## Ca2CrSbO6 (P21/m)
r²SCAN+U shifted to the HSE06 gap results
589 nm refractive index along an indicatrix axis inclined at 34° to a: 2.01
refractive index n for 589 nm light polarised at 34° to the c axis: 2.01
b-axis refractive index at 589 nm: 2.03

## NbI$_4$ (Cmc2$_1$)
r²SCAN+rVV10 results
splitting of the top two valence bands: 0.00 eV

## C$_{10}$H$_6$Br$_2$O$_2$S$_3$ (P$\bar{1}$)
r²SCAN+SOC results
VB spin splitting: 0.00 meV
valence-band spin-splitting coefficient α: 0.00 eV Å
CB spin splitting: 0.00 meV
k-linear conduction-band spin-splitting coefficient: 0.00 eV Å

## Pr$_2$(C$_2$O$_4$)(HPO$_3$)$_2$·4H$_2$O (P$\bar{1}$)
r²SCAN results
elastic constant C$_{11}$: 104 GPa
elastic constant C$_{12}$: 21.3 GPa
elastic constant C$_{13}$: 23.6 GPa
elastic constant C$_{22}$: 107 GPa
elastic constant C$_{23}$: 28.0 GPa
elastic constant C$_{33}$: 54.2 GPa